First-principles data

Task: estimate the r²SCAN+rVV10 shifted to the HSE06 gap result for ordered KGa0.5Al0.5Se2 in I-4, No. 82.
Answer: index of refraction at 589 nm for light polarized perpendicular to the c-axis 2.37 and refractive index along the c axis at 589 nm 2.22

As measured, AgF (Fm-3m) has a refractive index of 1.8 (at 589 nm). As measured, AgF (phase not stated) has a refractive index of 1.73 (extrapolated to infinite wavelength).
Task: estimate the r²SCAN shifted to the HSE06 gap result for AgF in P63/mmc, No. 194.
Answer: index of refraction at 589 nm for light polarized perpendicular to the c-axis 1.94 and refractive index along the c axis at 589 nm 1.88

Task: estimate the r²SCAN shifted to the HSE06 gap + spin-orbit coupling result for TlPbYCl6 in P-31c, No. 163.
Answer: index of refraction at 589 nm for light polarized perpendicular to the c-axis 1.96 and refractive index along the c axis at 589 nm 1.90

Q: What does r²SCAN shifted to the HSE06 gap + spin-orbit coupling give for BaSrBiSbO6 in P-1?
A: The refractive index at 43° from [001] at a wavelength of 589 nm is 2.25, the refractive index for 589 nm light polarised at an angle of 49° to the b-axis is 2.26 and the refractive index at 589 nm for light polarized at 36° to a is 2.28.

Q: What does r²SCAN shifted to the HSE06 gap give for Mg3IO6 in R-3, No. 148?
A: The index of refraction at 589 nm for light polarized perpendicular to the c-axis is 2.03 and the refractive index along the c axis at 589 nm is 2.04.

Q: What does r²SCAN+rVV10 shifted to the HSE06 gap give for Ba6Ge2NF in P21/c, No. 14?
A: The refractive index n along [100] at λ = 589 nm is 3.27, the refractive index along the b axis at 589 nm is 3.15 and the refractive index n for 589 nm light polarised normal to (001) is 3.39.

Q: What does r²SCAN+rVV10 shifted to the HSE06 gap give for C4H8CuN4O8 in C2/c, No. 15?
A: The refractive index at 589 nm for light polarized at 27° to a is 1.53, the refractive index at 49° from [001] at a wavelength of 589 nm is 1.74 and the refractive index along the b axis at 589 nm is 1.77.

In experiments on RbNbB2O6 (phase not stated), the refractive index is 1.802 (at 589 nm, greatest principal value) and the refractive index is 1.777 (at 589 nm, middle principal value).
Task: estimate the r²SCAN shifted to the HSE06 gap result for RbNbB2O6 in Pmn21, No. 31.
Answer: refractive index n along [100] at λ = 589 nm 1.78, refractive index along the b axis at 589 nm 1.81 and refractive index along the c axis at 589 nm 1.79

Q: What does r²SCAN+U+rVV10 shifted to the HSE06 gap give for KPb2CrBr8 in P2/m, No. 10?
A: The refractive index along the b axis at 589 nm is 2.22, the refractive index at 41° from [001] at a wavelength of 589 nm is 2.26 and the refractive index at 589 nm for light polarized at 42° to a is 2.33.

Q: What does r²SCAN+rVV10 shifted to the HSE06 gap give for Cs4HgSb2 in R-3m?
A: The index of refraction at 589 nm for light polarized perpendicular to the c-axis is 2.59 and the refractive index along the c axis at 589 nm is 4.16.

Q: What does r²SCAN+rVV10 shifted to the HSE06 gap give for Cs2PoI4 in I4/mmm, No. 139?
A: The index of refraction at 589 nm for light polarized perpendicular to the c-axis is 2.42 and the refractive index along the c axis at 589 nm is 1.80.

Q: What does r²SCAN+rVV10 shifted to the HSE06 gap give for C7H6NNaO3S2 in P212121?
A: The refractive index n along [100] at λ = 589 nm is 1.76, the refractive index along the b axis at 589 nm is 2.03 and the refractive index along the c axis at 589 nm is 1.91.

Task: estimate the r²SCAN+rVV10 shifted to the HSE06 gap result for AlC3NS2Cl5 in P-1.
Answer: refractive index for 589 nm light polarised at an angle of 46° to the b-axis 1.54, refractive index for 589 nm light polarised at an angle of 45° to the b-axis 1.88 and refractive index at 47° from [001] at a wavelength of 589 nm 2.74

Task: estimate the r²SCAN+rVV10 shifted to the HSE06 gap result for KLiInBr3 in P21/m, No. 11.
Answer: refractive index at 589 nm for light polarized at 24° to a 1.88, refractive index along the b axis at 589 nm 1.91 and refractive index at 25° from [001] at a wavelength of 589 nm 1.93

Q: What does r²SCAN+rVV10 shifted to the HSE06 gap give for Rb2Hg3Se4 in Ibam?
A: The refractive index n along [100] at λ = 589 nm is 2.72, the refractive index along the b axis at 589 nm is 2.56 and the refractive index along the c axis at 589 nm is 2.79.

Task: estimate the r²SCAN shifted to the HSE06 gap result for Cu2ZnSiSe2S2 in C2, No. 5.
Answer: refractive index at 23° from [001] at a wavelength of 589 nm 2.82, refractive index along the b axis at 589 nm 2.84 and refractive index at 589 nm for light polarized at 49° to a 2.91

Q: What does r²SCAN+rVV10 shifted to the HSE06 gap give for TlBrF2 in C2/m, No. 12?
A: The refractive index at 40° from [001] at a wavelength of 589 nm is 1.76, the refractive index along the b axis at 589 nm is 2.03 and the refractive index at 589 nm for light polarized at 46° to a is 2.26.

Q: What does r²SCAN+rVV10 shifted to the HSE06 gap give for Ba4Si3Br2 in P21/c?
A: The refractive index at 589 nm for light polarized at 15° to a is 3.08, the refractive index along the b axis at 589 nm is 3.24 and the refractive index at 27° from [001] at a wavelength of 589 nm is 3.29.

Q: What does r²SCAN shifted to the HSE06 gap give for Rb3YAc2O6 in C2/m?
A: The refractive index n for 589 nm light polarised normal to (001) is 1.83, the refractive index n along [100] at λ = 589 nm is 1.89 and the refractive index along the b axis at 589 nm is 1.89.

Task: estimate the r²SCAN+rVV10 shifted to the HSE06 gap result for BaSrMgAsP in Cmc21, No. 36.
Answer: refractive index n along [100] at λ = 589 nm 3.40, refractive index along the b axis at 589 nm 3.34 and refractive index along the c axis at 589 nm 3.43

Q: What does r²SCAN+rVV10 shifted to the HSE06 gap give for C14H13BrF4N2O in P-1?
A: The n(589 nm) nearly ⊥ bc is 1.67, the refractive index for 589 nm light polarised at an angle of 7° to the b-axis is 1.73 and the n(589 nm) nearly ⊥ ab is 1.87.

Q: What does r²SCAN shifted to the HSE06 gap give for Cu7PSe6 in Pna21?
A: The refractive index n along [100] at λ = 589 nm is 3.64, the refractive index along the b axis at 589 nm is 3.61 and the refractive index along the c axis at 589 nm is 3.62.

Q: What does r²SCAN shifted to the HSE06 gap give for Li2CaNiH8 in P-3m1?
A: The index of refraction at 589 nm for light polarized perpendicular to the c-axis is 2.21 and the refractive index along the c axis at 589 nm is 2.20.

Q: What does r²SCAN+rVV10 shifted to the HSE06 gap give for K2PbThTe4 in P2/m, No. 10?
A: The refractive index n for 589 nm light polarised normal to (001) is 2.77, the refractive index along the b axis at 589 nm is 3.28 and the refractive index n along [100] at λ = 589 nm is 3.31.